DFT results

Crystal  Space group  Functional  Remark  Mixing energy relative to V3Ni and Nb3Ni in the Pm-3n structure [meV atom⁻¹]
Ni2VNb5  P-4m2, No. 115  optB88-vdW  doubtful: it includes the strain energy of another functional's geometry  26.61